Simulation summary

crystal & system & method & n at 589 nm (for ħω < direct E_g) & optical birefringence at λ = 589 nm (provided ħω is below the direct bandgap) \\
\hline
rhombohedral barium titanate & gap: G0W0, wavelength: 589, thickness: 500 & r²SCAN+rVV10 with independent particles and G0W0's gap, at 589 nm & 2.27 & 0.066 \\